Calculations on Be8PbGe7P16 (#81) with r2SCAN yield a total spin moment of 0.00 μB/formula unit.
With HSE06, we obtain for SrSnTc2O6 (#146) a total spin moment of 0.00 μB/formula unit.
Calculations on In3VO7 (#63) with r2SCAN+U yield a total spin moment of 0.00 μB/formula unit.
Calculations on rhombohedral Lu6UO12 with r2SCAN+rVV10 yield a total spin moment of 0.00 μB/formula unit.
With PBEsol, we obtain for FePdPt3 (#8) (remark: another spin order may be lower) a total spin moment of 3.96 μB/formula unit.
With r2SCAN, we obtain for TiMnCo2 (P4/mmm) a total spin moment of 4.98 μB/formula unit.
Calculations on Rb2NaMnH6 (#164) with PBEsol+SOC (remark: another spin order may be lower) yield a total spin moment of 2.0 μB/formula unit.
Calculations on Ni7B (Cmcm) with r2SCAN (remark: the magnetic order is undecided) yield a total spin moment of 0.00 μB/formula unit.
Calculations on filled skutterudite LaFe4Sb12 with optB86b-vdW (remark: other calculations of this phase find no net moment) yield a total spin moment of 1.08 μB/formula unit.
Calculations on marokite (CaMn2O4) with BEEF-vdW (remark: in its own antiferromagnetic order) yield a total spin moment of 0.00 μB/formula unit.
Calculations on La3Ni2Cu9 (#71) with r2SCAN yield a total spin moment of 0.00 μB/formula unit.
With r2SCAN, we obtain for Li4BiFeTe2O12 (#1) a total spin moment of 0.00 μB/formula unit.
With r2SCAN+rVV10, we obtain for La2S5 (P42/mnm) a total spin moment of 0.00 μB/formula unit.
Calculations on MnFeCoPd (#38) with PBE (remark: another spin order may be lower) yield a total spin moment of 8.71 μB/formula unit.
Calculations on FeCu3PtPd4 (#42) with PBEsol (remark: another spin order may be lower) yield a total spin moment of 4.19 μB/formula unit.
With HSE06, we obtain for Ba9Nb10O30 (#2) a total spin moment of 3.00 μB/formula unit.
With r2SCAN+rVV10, we obtain for CsBa2SnS4Cl (#140) a total spin moment of 0.00 μB/formula unit.
Calculations on Y6RhSn2 (#189) with r2SCAN yield a total spin moment of 2.47 μB/formula unit.
Calculations on FeCoAl12 (Amm2) with r2SCAN yield a total spin moment of 0.00 μB/formula unit.
Calculations on α-SnWO4 with HSE06 yield a total spin moment of 0.00 μB/formula unit.
Calculations on TlFe(BO3)2 (#148) with r2SCAN+U yield a total spin moment of 0.00 μB/formula unit.
With r2SCAN, we obtain for Ta2ReOs (#225) a total spin moment of 0.00 μB/formula unit.
Calculations on LiVMoO4Cl (#11) with r2SCAN+U yield a total spin moment of 0.00 μB/formula unit.
With r2SCAN, we obtain for Sc8Ni2Ru3Rh3 (#221) a total spin moment of 0.19 μB/formula unit.
Calculations on L21 ZrCo2Al with r2SCAN (remark: other calculations of this phase find no net moment) yield a total spin moment of 1.0 μB/formula unit.
With r2SCAN, we obtain for Ca3TeO6 (#146) a total spin moment of 0.00 μB/formula unit.
With r2SCAN+rVV10, we obtain for LiSO3F (#12) a total spin moment of 0.00 μB/formula unit.
With r2SCAN+U, we obtain for GaVF5 (C2/c) (remark: the magnetic order is undecided) a total spin moment of 3.00 μB/formula unit.
With r2SCAN+rVV10, we obtain for RuWO4N (#9) a total spin moment of 0.00 μB/formula unit.
Calculations on Li5Co2MnO8 (#12) with r2SCAN+U yield a total spin moment of 0.00 μB/formula unit.
With r2SCAN+U, we obtain for NiFeIO6 (#102) a total spin moment of 3.00 μB/formula unit.
Calculations on Ta2CrN3 (#189) with PBEsol (remark: another spin order may be lower) yield a total spin moment of 1.48 μB/formula unit.